Simulation summary

ordered W₀.₂₅Mo₀.₇₅ (#225) by r²SCAN+DMFT at 600 K with a fixed double counting => minimum of the magnetic-ion character at the VBM and at the CBM (DMFT, 0 if gapless or if the gap is set by a wide band) 0.00 %
GaAlTe₃ (#9), positive charge carriers (holes) by r²SCAN + spin-orbit coupling (remark: The undoped crystal's own electrons and holes change the coefficient by 10 μV/K or more up to 10¹⁸ per cm³ at 900 K, and the second set's often at heavier doping and lower temperature too. Those values hang on the gap, and on giving electrons and holes the same relaxation time. r2SCAN usually makes a gap too narrow. HSE06 gives these bands a gap of 1.23 eV) => (S²σ/τ)_max at T = 300 K 5.0 ×10¹⁰ W/(m K² s), (S²σ/τ)_max at T = 600 K 16 ×10¹⁰ W/(m K² s), (S²σ/τ)_max at T = 900 K 25 ×10¹⁰ W/(m K² s)